DFT results

crystal & symmetry & functional & remark & result \\
\hline
ordered AgCl$_{0.5}$Br$_{0.5}$ & R$\bar{3}$m & PET-OMat-S (machine-learned potential) & - & cell volume V (hexagonal axes) 281.2 Å³; number of atoms in the cell 12 \\
SrCa$_{2}$MgTe$_{4}$ & R$\bar{3}$m & r2SCAN & - & cell volume V (hexagonal axes) 770.9 Å³; number of atoms in the cell 24 \\
DyNi2Si & Pnma & r2SCAN & - & cell volume V 238.6 Å³; number of formula units Z 4 \\
Fe$_{2}$OCl$_{4}$ & P2$_{1}$/m & r2SCAN+U+rVV10 & - & cell volume V (14 atoms) 278.0 Å³; volume per atom 19.86 Å³ \\
BaInGaO$_{4}$ & Pnma & r2SCAN+rVV10 & - & cell volume V (Z = 4) 361.2 Å³ \\
ordered Si$_{0.3}$Ge$_{0.7}$ & R3m & HSE06 & - & cell volume V (hexagonal axes) 660.7 Å³; number of atoms in the cell 30; volume per atom 22.02 Å³ \\
NiIn$_{2}$ & Fm$\bar{3}$m & MS2 & - & cell volume V 228.8 Å³; number of atoms in the cell 12 \\
BaMgPt$_{2}$Si & I$\bar{4}$m2 & TM & - & cell volume V (10 atoms) 205.9 Å³ \\
CaLu$_{2}$O$_{4}$ & Pnma & r2SCAN & - & cell volume V (Z = 4) 367.6 Å³ \\
Ir$_{3}$Rh & I4/mmm & rMS-RPBEl & - & cell volume V 111.1 Å³; number of atoms in the cell 8; volume per atom 13.89 Å³ \\
L12 YPd$_{3}$ & - & r2SCAN & - & cell volume V (4 atoms) 68.68 Å³; volume per atom 17.17 Å³ \\
BP & P6$_{3}$/mmc & SevenNet-l3i5 (machine-learned potential) & doubtful: it relaxed to a cell whose proportions differ from the given one's by over 8% & cell volume V (4 atoms) 41.75 Å³; volume per atom 10.44 Å³ \\
Bi3ScMo2O12 & C2/c & r2SCAN & - & cell volume V 1017 Å³; number of formula units Z 4; volume per atom 14.13 Å³ \\
chalcopyrite CuInSe2 & I-42d & PET-OMat-S+D3(BJ) (machine-learned potential) & - & cell volume V 389.4 Å³; number of atoms in the cell 16; volume per atom 24.34 Å³ \\
ordered Ta$_{0.5}$Nb$_{0.5}$C & P$\bar{6}$m2 & PBE & - & cell volume V (4 atoms) 46.45 Å³ \\
fcc Au & - & PET-OMAD-S (machine-learned potential) & - & cell volume V 67.75 Å³; number of atoms in the cell 4; volume per atom 16.94 Å³ \\
RbMn$_{2}$Be$_{2}$P$_{3}$ & P4mm & r2SCAN+rVV10 & - & cell volume V (Z = 1) 144.4 Å³ \\
TbMg$_{2}$ & P6$_{3}$/mmc & r2SCAN & - & cell volume V 311.6 Å³; number of atoms in the cell 12 \\
GaAsO$_{4}$ & Cmmm & LDA & - & cell volume V 114.1 Å³; number of atoms in the cell 12; volume per atom 9.512 Å³ \\
BiCu6O8Br & Fm-3m & r2SCAN+U & - & cell volume V 793.0 Å³; number of formula units Z 4 \\
KNaCa2Cl2Br4 & Amm2 & TM & - & cell volume V 567.6 Å³; number of formula units Z 2 \\
CaO$_{2}$ & C2/c & PET-OMAD-S (machine-learned potential) & - & cell volume V (12 atoms) 149.2 Å³ \\
CsRbI$_{3}$ & Cm & r2SCAN+rVV10 & - & cell volume V 512.0 Å³; number of formula units Z 2 \\
NbMoTi6 & P4/mmm & MACE-MPA-0 (machine-learned potential) & - & cell volume V (Z = 1) 134.1 Å³ \\